Ta3WRu2, (101) film, about 9 Å thick ({310} on the underlying cubic axes), with Cu for the outermost Ru
functional: r²SCAN
D(E) averaged from about 0.2 eV below to about 0.2 eV above E_F: 0.744 states/eV per atom

CaYCuGa intermetallic (F-43m, cubic)
functional: SG4
D(E) averaged from about 0.2 eV below to about 0.2 eV above E_F: 0.585 states/eV per atom
average Fermi velocity: 4.765 10⁵ m/s
polarization-averaged intraband plasma energy: 4.607 eV
(ρλ)_avg over directions: 12.56 10⁻¹⁶ Ω m²

Ti5Te4 (I4/m), (110) surface, 21.4 Å film
functional: HISS
D(E) averaged from about 0.2 eV below to about 0.2 eV above E_F: 0.511 states/eV per atom

Pd3CuGa2 intermetallic (P4/mmm, tetragonal), (110) facet, film thickness 8.8 Å
functional: HISS+SOC
D(E) averaged from about 0.2 eV below to about 0.2 eV above E_F: 0.282 states/eV per atom

Ca4Pt2FeNiN2 (I4/mmm, tetragonal), +1.6% biaxial strain parallel to (001), zero out-of-plane strain
functional: PBEsol
D(E) averaged from about 0.2 eV below to about 0.2 eV above E_F: 0.375 states/eV per atom
spin polarization near the Fermi level: -13.97 %
highest spin moment of any atom: 1.303 μ_B
strain energy per atom: 4.894 meV per atom
average of the two in-plane principal stresses (tension taken as positive): 2.792 GPa

Sn4GeSiC2 (Pm), +4.5% uniaxial strain along [100]
functional: r²SCAN
D(E) averaged from about 0.2 eV below to about 0.2 eV above E_F: 0.225 states/eV per atom
strain energy per atom: 17.76 meV per atom
uniaxial stress (+ tensile, − compressive): 5.455 GPa

HfRhPdCu intermetallic (Pmmm, orthorhombic)
functional: vdW-DF3-opt1
D(E) averaged from about 0.2 eV below to about 0.2 eV above E_F: 0.222 states/eV per atom
average Fermi velocity: 3.423 10⁵ m/s

yttrium rhodium germanide Y2Rh3Ge (R-3m, rhombohedral)
functional: r²SCAN
D(E) averaged from about 0.2 eV below to about 0.2 eV above E_F: 0.518 states/eV per atom
polarization-averaged intraband plasma energy: 4.346 eV
ħω_p,ab: 3.450 eV
unscreened plasma frequency along c: 5.732 eV
(ρλ)_avg over directions: 13.61 10⁻¹⁶ Ω m²
in-plane ρ_0 × λ (⊥ c): 20.17 10⁻¹⁶ Ω m²